DFT results

- Hf5Si (space group R32): HSE12s unit-cell volume (hexagonal axes) 377.3 Å³, number of formula units Z 3, volume per atom 20.96 Å³
- Ti2Ge (space group P6_3/mmc): rev-vdW-DF2 unit-cell volume (Z = 2) 92.88 Å³, volume per atom 15.48 Å³
- CaSiAs2S6 (space group P2_1/c): r2SCAN unit-cell volume 1034 Å³, number of formula units Z 4, volume per atom 25.84 Å³
- ScNi4Ga (space group Cmmm): optB88-vdW unit-cell volume 160.9 Å³, number of formula units Z 2, volume per atom 13.40 Å³
- Cu2CdSiSe4 (space group I-42m): r2SCAN unit-cell volume (16 atoms) 358.2 Å³
- pyrite-type MgSe2 (space group Pa-3): HSE06 unit-cell volume 269.8 Å³, number of atoms in the cell 12
- LiIn2PS2 (space group I-4m2): r2SCAN+rVV10 unit-cell volume 281.0 Å³, number of atoms in the cell 12
- Sr4ZnAu (space group P4/mmm): WC unit-cell volume 204.4 Å³, number of formula units Z 1
- ThSb3 (space group P4/nmm): r2SCAN+rVV10 unit-cell volume (Z = 2) 233.0 Å³
- yavapaiite-type BaGeP2O8 (space group C2/m): HSE06 unit-cell volume 315.5 Å³, number of atoms in the cell 24
- Y2FeCoGe4 (space group P1): SevenNet-0 (machine-learned potential) unit-cell volume (Z = 3) 434.6 Å³
- 2H-ScCuO2 (space group P6_3/mmc): revTPSS unit-cell volume (Z = 2) 103.5 Å³, volume per atom 12.94 Å³
- Ba2TiTaO6 (space group P4/mmm): PBEsol unit-cell volume 132.0 Å³, number of atoms in the cell 10
- RuPb2 (space group I4/mcm): PBEsol unit-cell volume (Z = 4) 255.5 Å³
- V6N2O (space group P-31m): LDA unit-cell volume 90.64 Å³, number of formula units Z 1
- YSi2TaSe8 (space group I-4m2): r2SCAN unit-cell volume (24 atoms) 604.7 Å³